Calculated properties

- Tl₅KS₃ (C2/m): r2SCAN+rVV10 unit cell volume 1114 Å³, number of atoms in the cell 36
- Al₄InAs₃Sb₂ (R3m): PET-OMat-S (machine-learned potential) unit cell volume (hexagonal axes) 820.5 Å³, number of atoms in the cell 30, volume per atom 27.35 Å³
- tetragonal double perovskite GaSr₂SbO₆: r²SCAN unit cell volume (20 atoms) 244.0 Å³
- NiCoFe₂ (Pmmm): SevenNet-l3i5 (machine-learned potential) unit cell volume (Z = 1) 45.72 Å³, volume per atom 11.43 Å³
- Ti₂HfScN₄ (P6₃/mmc): r²SCAN unit cell volume 166.7 Å³, number of formula units Z 2, volume per atom 10.42 Å³
- TlLiGeF₆ (P312): PET-MAD-S 1.6 (machine-learned potential) unit cell volume 139.8 Å³, number of formula units Z 1
- MgCd4Te5 (I-4m2): r2SCANh unit cell volume 695.2 Å³, number of formula units Z 2
- ScGaAlInO6 (R3): GGA-PBE unit cell volume (hexagonal axes, 30 atoms) 355.7 Å³
- Sc2Nb2SnGe (Imma): HSE unit cell volume 485.0 Å³, number of formula units Z 4
- Zn₃RhCa₂ (P6₃/mmc): GGA-PBEsol unit cell volume 218.4 Å³, number of formula units Z 2
- La3AsTe3 (P21/m): r2SCAN+rVV10 unit cell volume 513.4 Å³, number of formula units Z 2
- Fe₃B (Cmcm): r²SCAN unit cell volume 158.9 Å³, number of formula units Z 4
- Na3W4O12 (Im-3m): GGA-PBEsol unit cell volume (38 atoms) 458.0 Å³, volume per atom 12.05 Å³
- MgP (Fm-3m): GGA-PBEsol unit cell volume 147.8 Å³, number of atoms in the cell 8
- PtIrRu₄W₂ (Amm2): SCAN+rVV10 unit cell volume 222.4 Å³, number of formula units Z 2
- LiMgN (F-43m): GGA-PBEsol unit cell volume (Z = 4) 122.5 Å³
- TiOF (Pmmn): r2SCAN+U+rVV10 unit cell volume 67.68 Å³, number of formula units Z 2
- Ga5NAs4 (Imm2): r²SCAN unit cell volume 400.9 Å³, number of formula units Z 2, volume per atom 20.04 Å³
- TaLuOTe₂ (R3̄m): r2SCAN+rVV10 unit cell volume (hexagonal axes, 30 atoms) 640.8 Å³
- InSc₈Se₆S₆ (P3̄m1): r²SCAN unit cell volume (Z = 1) 529.6 Å³
- GaAuMgSr (R3m): HSE12 unit cell volume (hexagonal axes) 311.2 Å³, number of formula units Z 3
- HgCdPBr (Pmma): r2SCAN+rVV10 unit cell volume 462.2 Å³, number of formula units Z 4, volume per atom 28.89 Å³
- Zn₂Mg₂BeTe₅ (R3m): PET-OMAD-S+D3(BJ) (machine-learned potential) unit cell volume (hexagonal axes) 830.4 Å³, number of formula units Z 3
- Co₈AlW₂Ti (P3m1): SevenNet-l3i5 (machine-learned potential) unit cell volume 144.5 Å³, number of formula units Z 1, volume per atom 12.05 Å³